Calculated properties

a dielectric-dependent hybrid+SOC gives AgSb0.75Ta0.25O3/PbTi0.75Sn0.25O3, coherently strained to (001)-oriented AgSb0.75Ta0.25O3 a hole barrier from the first layer into the second of -0.607 eV, a calculated first layer's gap of 2.27 eV and a calculated second layer's gap of 2.56 eV.